crystal, symmetry, method, result
Y4SiSbTe2, P2/m, r²SCAN+rVV10, mean Bader basin volume (Y) 16.8 Å³; mean Bader basin volume (Si) 36.3 Å³; mean Bader basin volume (Sb) 40.6 Å³; mean Bader basin volume (Te) 41.3 Å³
calcium rhodium iridium phosphide (Ca₂Rh₃IrP₄), P4̄m2, DFT (r2SCAN), mean Bader basin volume (Ca) 12.4 Å³; mean Bader basin volume (Rh) 17.3 Å³; mean Bader basin volume (Ir) 19.9 Å³; mean Bader basin volume (P) 15.9 Å³
ZnMnWO6, P42nm, r²SCAN+U, mean Bader basin volume (Zn) 8.4 Å³; mean Bader basin volume (Mn) 6.6 Å³; mean Bader basin volume (W) 8.5 Å³; mean Bader basin volume (O) 11.6 Å³
copper cobalt telluride (CuCoTe₄), C2/m, DFT (r2SCAN), mean Bader basin volume (Cu) 14.2 Å³; mean Bader basin volume (Co) 12.3 Å³; mean Bader basin volume (Te) 28.8 Å³
LaAgSbO, P4/nmm, DFT (r2SCAN), mean Bader basin volume (La) 20.8 Å³; mean Bader basin volume (Ag) 20.3 Å³; mean Bader basin volume (Sb) 34.7 Å³; mean Bader basin volume (O) 13.8 Å³
Ba8As5H, I-4, r²SCAN+rVV10, mean Bader basin volume (Ba) 30.1 Å³; mean Bader basin volume (As) 43.3 Å³; mean Bader basin volume (H) 23.7 Å³
strontium yttrium cobalt oxide (SrYCoO₄), Aem2, r²SCAN+U, mean Bader basin volume (Sr) 15.0 Å³; mean Bader basin volume (Y) 12.7 Å³; mean Bader basin volume (Co) 7.0 Å³; mean Bader basin volume (O) 12.2 Å³
Mg-Ag-Zn compound Mg₆Ag₃Zn, P2₁/m, DFT (r2SCAN), mean Bader basin volume (Mg) 7.4 Å³; mean Bader basin volume (Ag) 35.3 Å³; mean Bader basin volume (Zn) 35.4 Å³
strontium gold germanide (Sr₃Au₄Ge₄), Immm, DFT (r2SCAN), mean Bader basin volume (Sr) 19.4 Å³; mean Bader basin volume (Au) 28.6 Å³; mean Bader basin volume (Ge) 22.3 Å³
Ca-Ga-Sn compound CaGaSn, P6₃/mmc, DFT (r2SCAN), mean Bader basin volume (Ca) 15.1 Å³; mean Bader basin volume (Ga) 23.6 Å³; mean Bader basin volume (Sn) 38.0 Å³
Ti8Mo2Mn, C2/m, DFT (r2SCAN), mean Bader basin volume (Ti) 13.7 Å³; mean Bader basin volume (Mo) 25.0 Å³; mean Bader basin volume (Mn) 22.0 Å³
lanthanum titanium sulfide (LaTi₄S₈), R3̄m, DFT (r2SCAN), mean Bader basin volume (La) 22.0 Å³; mean Bader basin volume (Ti) 9.1 Å³; mean Bader basin volume (S) 27.7 Å³
Sc-Mg-In compound Sc₃MgIn, Cmcm, DFT (r2SCAN), mean Bader basin volume (Sc) 16.9 Å³; mean Bader basin volume (Mg) 16.7 Å³; mean Bader basin volume (In) 44.1 Å³
ScMgCu4Sn2, P4/mmm, DFT (r2SCAN), mean Bader basin volume (Sc) 11.1 Å³; mean Bader basin volume (Mg) 5.7 Å³; mean Bader basin volume (Cu) 16.6 Å³; mean Bader basin volume (Sn) 22.5 Å³
Ca-Ir-Ga compound Ca₃Ir₂Ga₄, C2/m, DFT (r2SCAN), mean Bader basin volume (Ca) 14.5 Å³; mean Bader basin volume (Ir) 31.3 Å³; mean Bader basin volume (Ga) 20.4 Å³
Ba₂SiTe₅, Pnma, r²SCAN+rVV10, mean Bader basin volume (Ba) 28.2 Å³; mean Bader basin volume (Si) 17.0 Å³; mean Bader basin volume (Te) 41.7 Å³
L12 Ni₃Ga, -, DFT (r2SCAN), mean Bader basin volume (Ni) 11.1 Å³; mean Bader basin volume (Ga) 10.9 Å³
Sc-Rh-In-Al compound Sc₃RhIn₂Al₃, P6̄2m, DFT (r2SCAN), mean Bader basin volume (Sc) 12.3 Å³; mean Bader basin volume (Rh) 33.4 Å³; mean Bader basin volume (In) 33.3 Å³; mean Bader basin volume (Al) 12.6 Å³
calcium nickel arsenide (CaNiAs₂), Cmcm, DFT (r2SCAN), mean Bader basin volume (Ca) 13.7 Å³; mean Bader basin volume (Ni) 13.7 Å³; mean Bader basin volume (As) 23.7 Å³
Mo-Mn-Zn compound MoMn₄Zn, F4̄3m, DFT (r2SCAN), mean Bader basin volume (Mo) 16.6 Å³; mean Bader basin volume (Mn) 11.9 Å³; mean Bader basin volume (Zn) 12.9 Å³
Mg-V-Pd compound Mg₄VPd₁₅, P4/mmm, DFT (r2SCAN), mean Bader basin volume (Mg) 5.4 Å³; mean Bader basin volume (V) 10.0 Å³; mean Bader basin volume (Pd) 18.0 Å³
Ba-Cu-Zn compound Ba₄Cu₃Zn, Pmm2, DFT (r2SCAN), mean Bader basin volume (Ba) 38.4 Å³; mean Bader basin volume (Cu) 32.4 Å³; mean Bader basin volume (Zn) 34.2 Å³
WPO₅, P2₁2₁2₁, r²SCAN+U, mean Bader basin volume (W) 9.8 Å³; mean Bader basin volume (P) 2.8 Å³; mean Bader basin volume (O) 15.4 Å³
mercury tin iodide (HgSnI₂), R3m, r²SCAN+rVV10, mean Bader basin volume (Hg) 45.3 Å³; mean Bader basin volume (Sn) 24.9 Å³; mean Bader basin volume (I) 45.1 Å³